First-principles data

* RhPt2Pd (P4/mmm): PBEsol+DMFT electronic specific-heat coefficient γ 20.572 mJ/(mol K²)
* TlInCuCl2Br2 (Cmcm): PBEsol+DMFT electronic specific-heat coefficient γ 7.189 mJ/(mol K²)
* Ba2CoNNa (P4/mmm): PBEsol+DMFT electronic specific-heat coefficient γ 15.030 mJ/(mol K²)
* NbPt2SSe5 (Cm): PBEsol+DMFT electronic specific-heat coefficient γ 11.727 mJ/(mol K²)
* IrNiTaZn (I-4m2): PBEsol+DMFT electronic specific-heat coefficient γ 2.120 mJ/(mol K²)
* Ni2SbSn (11-20) surface (P-6m2), 5.9 Å slab: PBEsol+DMFT electronic specific-heat coefficient γ 5.788 mJ/(mol K²)
* FLaPRh (100) surface (P4/nmm), 9.7 Å slab: PBEsol+DMFT electronic specific-heat coefficient γ 5.092 mJ/(mol K²)
* Al2Cu4Ti3 (11-20) surface (P-3m1), 6.4 Å slab: PBEsol+DMFT electronic specific-heat coefficient γ 37.233 mJ/(mol K²)